r²SCAN run on Pd1 Pt1 Rh6 in P4/mmm finished: spectral reflectance R(λ) at 450 nm = 77 %, spectral reflectance R(λ) at 550 nm = 81 %, spectral reflectance R(λ) at 633 nm = 81 %, spectral reflectance R(λ) at 650 nm = 81 %
r²SCAN run on Bi1 Ca1 F6 in R-3 finished: mean onsite force constant of the calcium atoms = 141 N/m, mean onsite force constant of the bismuth atoms = 375 N/m, mean onsite force constant of the fluorine atoms = 84 N/m
r²SCAN+rVV10 run on O2 Se1 Tl6 in P31m finished: volume per atom = 25.6 Å³/atom
r²SCAN run on Ca2 Cl2 O3 Si1 in I4/m (remark: without LO-TO splitting) finished: highest phonon wavenumber at q = 0 (without LO–TO splitting) = 1068 cm-1
r²SCAN run on Nb2Ir2GaSb in I-42d finished: rms displacement of Sb along c at 298 K = 0.061 Å, rms vibrational amplitude of antimony in a direction perpendicular to c at 298 K = 0.060 Å
HSE run on chalcopyrite MgSnAs2 (101), half a layer of As termination above Mg, As and Sn, from the bulk band edges finished: surface ionisation energy = 4.90 eV
r²SCAN run on half-Heusler ScNiSb, at 300 K finished: third- to second-order force ratio F3/F2 in percent at classical thermal displacements = 14, percentage contribution of four-phonon processes to the scattering of heat-carrying phonons = 4, Wigner coherence term as a percentage of total κL = 0.00
GGA-PBEsol run on SbInF6 in R-3 finished: C33 = 35.48 GPa, C44 = 20.01 GPa, ν_VRH = -0.006, longitudinal wave velocity of the polycrystalline aggregate = 2.522 km s⁻¹, isotropic aggregate VS = 1.789 km s⁻¹, θD^el = 220.9 K
r²SCAN with HSE06 band edges run on Ag1 La3 O6 in P2/m, substitutional F impurity at the O site, site 2l at 0.5 0.25 0.5 (remark: further charges may be stable) finished: N_unpaired (q = +1) = 0.00, N_unpaired (q = 0) = 1
MS0 run on NaGeO6I in P312 finished: formation energy from the elements = -1.23 eV atom⁻¹
HSE12s run on Nb1 Ta4 Ti2 (010) in P-1, 6.1 Å film finished: computed band gap Eg = 0.00 eV
r²SCAN run on chalcopyrite MgSiP2 in I-42d finished: lattice dilation term of the bandgap temperature coefficient at 300 K = -0.03 meV/K, zero-point lattice expansion (ZPLE) contribution to the band gap ZPR = 4 meV, thermal expansion contribution to the band gap renormalization at 300 K (including zero-point expansion) = -3 meV
r²SCAN run on B2 Ba1 La1 Pd8 in P6/mmm finished: imaginary part of the interband dielectric function at 3 eV = 13, imaginary part of the interband dielectric function at 5 eV = 6.0
HSE06 + spin-orbit coupling run on Hg2 Mg1 S3 in Imm2 finished: conductivity-to-relaxation-time ratio (undoped, a direction, 900 K) = 0.00056 ×10¹⁸ per Ω m s, intrinsic σ/τ along b at 900 K = 0.00039 ×10¹⁸ per Ω m s, conductivity-to-relaxation-time ratio (undoped, c direction, 900 K) = 0.00042 ×10¹⁸ per Ω m s
HSE run on Cu2 Pu1 Rb2 Te4 in C2/m finished: computed band gap Eg = 0.00 eV
r²SCAN run on Pd7 Sb1 Te2 in I4/mmm finished: imaginary part of the interband dielectric function at 3 eV = 8.4, imaginary part of the interband dielectric function at 5 eV = 5.0
r²SCAN run on Mg3 Nb2 O8 in C2/m finished: gravimetric heat capacity at constant volume (298 K) = 0.616 J g⁻¹ K⁻¹
r²SCAN run on Hf4PdGa in I422 finished: volume per atom = 19.5 Å³/atom
r²SCAN run on Au5 Ca1 Mg1 in I-4m2 finished: N(EF) including spin-orbit coupling = 0.32 per eV per atom
r²SCAN+rVV10 run on GeBrCl2 in P4/mmm finished: plasma energy along the a direction = 3.24 eV, plasma frequency for light polarized along b = 3.24 eV, ωp (E ∥ c) = 4.16 eV, plasma frequency maximized over polarization directions = 4.16 eV
r²SCAN run on Co1 Ge1 Ni1 Ti1 in F-43m finished: volumetric mass density = 7.97 g/cm³
r²SCAN + spin-orbit coupling run on Cu1 S7 Sn1 Y3 in P63 finished: conductivity-to-relaxation-time ratio (undoped, a direction, 900 K) = 5.6e-05 ×10¹⁸ per Ω m s, conductivity-to-relaxation-time ratio (undoped, c direction, 900 K) = 0.00020 ×10¹⁸ per Ω m s
r²SCAN run on SrPd2Bi2 in P-1, Ge substituting for Bi (5-fold site), 1 in 12 finished: density of electronic states g(E) within roughly 0.4 eV on either side of the Fermi level = 0.450 states/eV per atom
r²SCAN+rVV10 run on Pd3SnO5 in Pmmm finished: volumetric mass density = 7.47 g/cm³, formation energy ΔEcp relative to the most competing phases = 306 meV/atom, crystal binding energy relative to isolated atoms = 4.20 eV atom⁻¹, Fermi-level density of states = 0.29 per eV per atom
r²SCAN run on Sr2Ag4InAl3 in P-4m2 finished: density of states at the Fermi energy = 0.45 per eV per atom
r²SCAN+rVV10 run on Ca(ClO2)2 (calcium chlorite) in Ccce finished: square root of the per-axis mean-square displacement (MSD) of Ca at 0 K = 0.050 Å, square root of the per-axis mean-square displacement (MSD) of Cl at 0 K = 0.052 Å, square root of the per-axis mean-square displacement (MSD) of O at 0 K = 0.066 Å
HSE run on C24H28Co2 in P-1 finished: computed band gap Eg = 2.60 eV
MACE-MPA-0 (machine-learned potential) run on Ba1 Mn2 Sb2 in I4/mmm, +2% uniaxial strain along [100] (remark: not the ground state) finished: minimum optical phonon frequency ω_min at the Γ point (imaginary modes negative) = 47.13 cm-1
r²SCAN run on BaTaS3 in Pm-3m finished: principal component of the electric field gradient at the barium site = 0.00 ×10²¹ V/m², principal component of the electric field gradient at the tantalum site = 0.00 ×10²¹ V/m², principal component of the electric field gradient at the sulfur site = 2.91 ×10²¹ V/m², η of the EFG at S = 0.00, magnitude of e²qQ/h at the S site = 4.88 MHz, max. NQR freq. (S) = 2.44 MHz
r²SCAN run on Be2 Ge1 P4 Si1 in I-4 finished: volumetric mass density = 2.95 g/cm³, formation energy ΔEcp relative to the most competing phases = 1 meV/atom, crystal binding energy relative to isolated atoms = 4.11 eV atom⁻¹
PET-MAD-S 1.6 (machine-learned potential) run on In1 Pt2 Ti2 in P4/mbm finished: formation energy from the elements = -0.86 eV atom⁻¹
r²SCAN+rVV10 run on Sr6Ag2NS in P21/c finished: energy above hull (E_hull) = 88 meV/atom, crystal binding energy relative to isolated atoms = 3.32 eV atom⁻¹, volumetric mass density = 4.20 g/cm³